Computed values

compound	space group	functional	result
ScY	P-6m2	PET-OMAD-S (machine-learned potential)	volume of the unit cell (2 atoms) 54.59 Å³
GeSi8C3	Cm	PBE	volume of the unit cell 392.1 Å³; number of formula units Z 2
DyPtSb	F-43m	CHGNet 0.3.0 (machine-learned potential)	volume of the unit cell (Z = 4) 289.2 Å³
tetragonal BiLaOS2	-	r2SCAN	volume of the unit cell (10 atoms) 230.8 Å³
TiWCo2Ge2	I-42d	r2SCAN	volume of the unit cell (Z = 4) 348.5 Å³
ErNiO3	P21/c	r2SCAN+U	volume of the unit cell (Z = 4) 207.4 Å³; volume per atom 10.37 Å³
Cd2Hg2STe3	P3m1	vdW-DF3-opt1	volume of the unit cell 257.4 Å³; number of formula units Z 1; volume per atom 32.17 Å³
BeCd2HgTe4	I-42m	PET-OMat-S (machine-learned potential)	volume of the unit cell 518.6 Å³; number of formula units Z 2; volume per atom 32.41 Å³
Mg2CdO3	Cm	MACE-MPA-0 (machine-learned potential)	volume of the unit cell (24 atoms) 326.6 Å³
AsI3F6	P-1	r2SCAN+rVV10	volume of the unit cell (Z = 2) 443.0 Å³
zinc metasilicate	P2_12_12_1	r2SCAN	volume of the unit cell 254.8 Å³; number of atoms in the cell 20; volume per atom 12.74 Å³
PbPdK	P4/nmm	r2SCAN	volume of the unit cell 185.6 Å³; number of atoms in the cell 6; volume per atom 30.93 Å³
cobalt pyroborate	P-1	PBE	volume of the unit cell 178.6 Å³; number of formula units Z 2
CsCl-type RuSc	-	MACE-MPA-0 (machine-learned potential)	volume of the unit cell (2 atoms) 33.29 Å³; volume per atom 16.64 Å³
Zr3MoN6	Pna21	r2SCAN	volume of the unit cell 534.0 Å³; number of atoms in the cell 40; volume per atom 13.35 Å³
NiLa2O4	Fmmm	PET-OMat-S (machine-learned potential)	volume of the unit cell 383.8 Å³; number of atoms in the cell 28